DFT results

r2SCAN+U gives NiIrF6 (R-3) (at 300 K) a frequency below which phonons contribute 50% of κ_L in 100 nm grains of 73 cm^-1.